Computed values

| Formula | Symmetry | Functional | Result |
|---|---|---|---|
| Na$_{4}$ScPa$_{3}$Se$_{8}$ | R-3m, No. 166 | r2SCAN+rVV10 | shortest Sc–Se bond length 2.77 Å; shortest Pa–Se bond length 2.90 Å; shortest Na–Se bond length 2.93 Å |
| FrCmS$_{2}$ | R-3m, No. 166 | r2SCAN+rVV10 | d$_{NN}$(Cm–S) 2.83 Å; shortest Fr–S bond length 3.55 Å |
| C$_{8}$H$_{12}$BiCu$_{2}$I$_{5}$N$_{4}$ | P-1, No. 2 | r2SCAN+rVV10 | shortest C–H bond length 1.09 Å; shortest C–N bond length 1.15 Å; shortest Cu–N bond length 1.93 Å; shortest Cu–I bond length 2.59 Å; shortest Bi–I bond length 2.96 Å |
| Sc3Cu4Ge2Si2 | Immm | r²SCAN | shortest Cu–Si bond length 2.33 Å; shortest Cu–Ge bond length 2.45 Å; shortest Sc–Si bond length 2.85 Å; shortest Sc–Cu bond length 2.86 Å |
| Pd$_{2}$Zn$_{3}$Al$_{2}$ | C2/m, No. 12 | r²SCAN | first-neighbor distance r(Zn–Zn) 2.61 Å; shortest Pd–Al bond length 2.64 Å |
| Pt$_{6}$ZnGa$_{8}$ | R-3, No. 148 | r²SCAN | shortest Pt–Ga bond length 2.50 Å; shortest Pt–Zn bond length 2.63 Å |
| CePtGa$_{3}$ | I4mm, No. 107 | r²SCAN | shortest Pt–Ga bond length 2.44 Å; shortest Ce–Ga bond length 3.20 Å |
| Y$_{5}$Zn | C2/m, No. 12 | r²SCAN | shortest Y–Zn bond length 3.02 Å; first-neighbor distance r(Y–Y) 3.39 Å |
| C5H8CuO5 | P21/c | r2SCAN+rVV10 | shortest H–O bond length 0.98 Å; shortest H–C bond length 1.09 Å; shortest C–O bond length 1.25 Å; first-neighbor distance r(C–C) 1.52 Å; shortest Cu–O bond length 1.93 Å |
| LuMn$_{2}$Si$_{2}$ | I4/mmm, No. 139 | r²SCAN | shortest Mn–Si bond length 2.37 Å; shortest Lu–Si bond length 2.96 Å |
| Nb$_{4}$AlSb$_{2}$ | I4/mcm, No. 140 | r²SCAN | first-neighbor distance r(Al–Al) 2.50 Å; shortest Nb–Al bond length 2.69 Å; shortest Nb–Sb bond length 2.86 Å |
| Ta$_{3}$Al$_{5}$ | Cmmm, No. 65 | r²SCAN | shortest Ta–Al bond length 2.72 Å; first-neighbor distance r(Al–Al) 2.78 Å |